First-principles data

compound	symmetry	case	method	result
Sb2Te3	R-3m	sheet, 3 layers	PBEsol+D3(BJ)	surface electron affinity χ 4.40 eV
copper tantalum selenide (Cu3TaSe4)	#215	-	PET-OMAD-S (machine-learned potential)	volume per atom 21.9 A^3/atom
lead bismuth sulfide PbBi2S4	#12	-	r2SCAN+rVV10	E_f -0.50 eV/atom
ordered Zn0.25Cd0.75Te	#215	-3.6% uniaxial strain along [110]	WC	calculated lowest direct band-gap energy E_dir 0.682 eV